Calculated properties

Formula & Space group & Theory & Remark & Result \\
\hline
Ba$_3$Fe$_2$O$_6$ & I4/mmm & PBE+U & - & cell volume (Z = 2) 351.8 Å³ \\
Ge2Sb2TeSe2S2 & P-3m1 & optB86b-vdW & - & cell volume (9 atoms) 224.5 Å³ \\
Mg$_2$Nb$_2$O$_7$ & C2/m & r²SCAN & - & cell volume 296.8 Å³; number of atoms in the cell 22 \\
WSSe & P-3m1 & LDA & - & cell volume (Z = 2) 111.4 Å³; volume per atom 18.56 Å³ \\
CaGeLi$_2$ & Fm-3m & MACE-MPA-0 (machine-learned potential) & - & cell volume (Z = 4) 294.2 Å³ \\
Cs$_2$NbO$_6$Ta & P4/mmm & MACE-MPA-0 (machine-learned potential) & - & cell volume 144.4 Å³; number of formula units Z 1 \\
Ag2CdGeSeTe3 & Cm & B3PW91 & - & cell volume (Z = 2) 497.3 Å³; volume per atom 31.08 Å³ \\
Cd$_2$Li$_3$O$_6$Pt & C2/m & r²SCAN & - & cell volume (24 atoms) 262.8 Å³; volume per atom 10.95 Å³ \\
Au$_3$FrK$_2$Sb$_2$ & R-3m & PET-MAD-S 1.6 (machine-learned potential) & - & cell volume (hexagonal axes) 793.1 Å³; number of formula units Z 3 \\
ZrS2 & P21/c & PBEsol & - & cell volume (12 atoms) 237.5 Å³ \\
Na2TiF6 & P-3m1 & PET-MAD-S 1.6 (machine-learned potential) & - & cell volume (Z = 1) 110.2 Å³; volume per atom 12.25 Å³ \\
GeO$_8$SiTaY & I-4m2 & MACE-MPA-0 (machine-learned potential) & - & cell volume (24 atoms) 285.9 Å³ \\
AlCoCuRh & F-43m & MACE-MPA-0 (machine-learned potential) & - & cell volume 202.2 Å³; number of formula units Z 4 \\
CdO$_2$Zn & P-4m2 & RPBE & - & cell volume 59.73 Å³; number of formula units Z 1 \\
GeSi$_2$Ti$_5$ & I4/mcm & r²SCAN & - & cell volume (Z = 4) 498.2 Å³ \\
β-O$_5$V$_2$ & P2$_1$/m & CHGNet 0.3.0+D3(BJ) (machine-learned potential) & doubtful: it relaxed to a cell whose proportions differ from the given one's by over 8% & cell volume (Z = 2) 157.3 Å³ \\
H$_6$LaNi$_3$ & R-3m & r²SCAN & - & cell volume (hexagonal axes) 247.8 Å³; number of formula units Z 3 \\
InSe & Pnnm & LDA & doubtful: it relaxed to a cell whose proportions differ from the given one's by over 8% & cell volume 197.9 Å³; number of formula units Z 4; volume per atom 24.74 Å³ \\
bcc Mo & - & PBEsol & - & cell volume 30.56 Å³; number of atoms in the cell 2 \\
Ni$_2$SrZn$_3$ & P6/mmm & PET-OMat-S (machine-learned potential) & - & cell volume 101.4 Å³; number of atoms in the cell 6 \\
rutile-type ZrO2 & P42/mnm & r2SCAN+rVV10 & - & cell volume (Z = 2) 76.74 Å³ \\
AsCaGeRu$_2$ & I4mm & PBEsol & - & cell volume (Z = 2) 176.8 Å³ \\
ordered CsNa$_{1.5}$Li$_{0.5}$Sb$_{0.5}$As$_{0.5}$ & Pm & HSE06 & - & cell volume (8 atoms) 279.6 Å³ \\
AgHgS & C2/m & r2SCAN+rVV10 & - & cell volume (12 atoms) 276.4 Å³ \\
CY$_2$ electride & - & optB86b-vdW & - & cell volume (hexagonal axes) 202.4 Å³; number of atoms in the cell 9 \\
LaSO & Cmce & PBEsol & - & cell volume (24 atoms) 452.3 Å³ \\
Ag$_2$F$_7$Sn & C2/c & r²SCAN & - & cell volume 539.6 Å³; number of formula units Z 4 \\
Ba$_2$MoO$_6$Zr & P4/mmm & HSE06 & - & cell volume (Z = 2) 280.4 Å³ \\
ordered Mg$_{0.4}$Hg$_{0.2}$Zn$_{0.4}$Se & R3m & r2SCAN+D3(BJ)+SOC & - & cell volume (hexagonal axes, 30 atoms) 748.5 Å³ \\
CuZr & R-3m & EAM (force field) & doubtful: it relaxed to a cell whose proportions differ from the given one's by over 8% & cell volume (hexagonal axes, 6 atoms) 103.2 Å³ \\
ordered Sn$_{0.1}$Si$_{0.4}$Ge$_{0.5}$ & Imm2 & PET-MAD-S 1.6 (machine-learned potential) & - & cell volume (20 atoms) 453.5 Å³ \\
RhSn$_5$U & P4/mmm & PBEsol & - & cell volume (7 atoms) 158.6 Å³ \\